DFT results

crystal, space group, theory, result
Ga6 La2 Pt1 Rh1, "Amm2, No. 38", PBEsol, volume of the conventional unit cell (20 atoms) 389.5 Å³
Al1 Ga1 In2 O6, "R3, No. 146", PBE, "unit cell volume (hexagonal axes, 30 atoms) 336.4 Å³; volume per atom 11.21 Å³"